First-principles data

- chalcopyrite CuBSe2: r2SCAN+rVV10 unit cell volume (Z = 4) 267.5 Å³
- ZrSc2O (P63/mmc, no. 194): DFT-PBEsol volume of the conventional unit cell (8 atoms) 134.3 Å³